Simulation summary

crystal; symmetry; method; result
Rh4Sn5; Fmmm; r2SCAN; cell volume (Z = 8) 1403 Å³
AlN3Sc2; P-3m1; LDA; cell volume (Z = 1) 59.70 Å³